Simulation summary

## ZnO<sub>2</sub> (zinc oxide) [Pa-3], temperature: 600, bands: hse06, doping: 21
Boltzmann transport at a constant relaxation time (r2SCAN's bands fitted to HSE06's, with spin-orbit coupling) results
Seebeck coefficient at 600 K and an electron concentration of 10²¹ cm⁻³ in the constant relaxation time approximation: -207 μV/K
conductivity mass for n-type doping of 10²¹ cm⁻³ at 600 K: 1.93 m₀
Fermi surface complexity factor at an electron concentration of 10²¹ cm⁻³ and 600 K: 4.3
maximum n-type power factor at 600 K (τ = 10 fs): 62.5 μW/(cm K²)
best-axis power factor S²σ at optimal electron doping at 600 K for a relaxation time of 10 fs: 62.5 μW/(cm K²)
n-type PF_best/PF_worst at 600 K and the optimal doping for the best axis: 1.0